DFT (PBEsol) run on Cu1 Mo1 Ti1 in No. 129, ε_biax = +1.5% in the (100) plane finished: total EPC strength λ = 0.258, average distance an electron travels between collisions at 300 K = 9.891 nm